Formula, Space group, Functional, Result
Ba2AgAu4Sb3, P-4m2, vdW-DF-cx, cell volume V 253.0 Å³; number of atoms in the cell 10; volume per atom 25.30 Å³
ordered Ge0.25Si0.75, R3m, DFT-PBEsol, "cell volume V (hexagonal axes, 12 atoms) 247.7 Å³"